Crystal & Space group & Method & Remark & Result \\
\hline
Ba2SrTi3O9 & Amm2 & rigid-ion Morse (force field) & doubtful & volume of the unit cell (30 atoms) 377.3 Å³ \\
rock-salt TiC & Fm-3m & GFN1-xTB (tight binding) & - & cell volume V 78.39 Å³; number of atoms in the cell 8 \\
AlCuPtZr & F-43m & DFT (r2SCAN) & - & volume of the conventional unit cell (16 atoms) 254.4 Å³ \\
VMoC2 & R-3m & DFT-PBE & - & unit-cell volume (hexagonal axes) 116.4 Å³; number of formula units Z 3 \\
In2PAs & P3m1 & DFT (r2SCAN) & - & unit cell volume 216.7 Å³; number of formula units Z 2; volume per atom 27.09 Å³ \\
D03 triiron silicide & - & LAK & - & volume of the unit cell 191.2 Å³; number of formula units Z 4 \\
Hg4Mg2S3Se3 & P3m1 & PET-MAD-S 1.6 (machine-learned potential) & - & unit-cell volume 321.7 Å³; number of formula units Z 1 \\
PbSnBeSe3 & I4mm & BEEF-vdW & - & cell volume V 320.9 Å³; number of atoms in the cell 12 \\
ZrHfS3Te & P3m1 & vdW-DF-C09 & - & conventional cell volume 141.5 Å³; number of formula units Z 1; volume per atom 23.58 Å³ \\
In2Au3Zr2 & R-3m & DFT-PBEsol & - & unit-cell volume (hexagonal axes) 441.7 Å³; number of formula units Z 3 \\
La4Sb3S & P2/c & DFT (r2SCAN) & - & unit cell volume (16 atoms) 525.9 Å³ \\
bixbyite-type dithallium trioxide & - & rev-vdW-DF2 & - & unit cell volume (Z = 16) 1223 Å³ \\